Formula & Space group & Theory & Result \\
\hline
In6AlGaTe8 & No. 38 & MACE-MPA-0 (machine-learned potential) & unit cell volume 1078 Å³; number of atoms in the cell 32 \\
Pd3Ni3Mn2N2 & No. 99 & SevenNet-l3i5 (machine-learned potential) & unit cell volume (10 atoms) 125.2 Å³ \\
Ni3Pd3Ge2As & P-62m & r²SCAN & unit cell volume 121.0 Å³; number of formula units Z 1; volume per atom 13.44 Å³ \\
CuAsSe & P-3m1 & r²SCAN+SOC & unit cell volume 128.9 Å³; number of formula units Z 2 \\
La2MnO4 & I4/mmm & r²SCAN & unit cell volume (Z = 2) 196.4 Å³ \\
t-HfO2 & - & PBE & unit cell volume (Z = 2) 68.01 Å³; volume per atom 11.34 Å³ \\
α-TeO2 & No. 92 & PBE & unit cell volume (12 atoms) 186.1 Å³ \\
zinc-blende BeS & No. 216 & revPBE+D3 & unit cell volume 109.4 Å³; number of formula units Z 4 \\
Be2Hg2Se3S & No. 6 & r²SCAN & unit cell volume 174.2 Å³; number of atoms in the cell 8; volume per atom 21.78 Å³ \\
HgZn7S7Se & P3m1 & PBEsol & unit cell volume (16 atoms) 324.4 Å³ \\
Sn3SbTe2 & No. 62 & r²SCAN+rVV10 & unit cell volume (Z = 4) 727.4 Å³ \\
Te2O5 & P21 & r²SCAN0 & unit cell volume 195.3 Å³; number of atoms in the cell 14 \\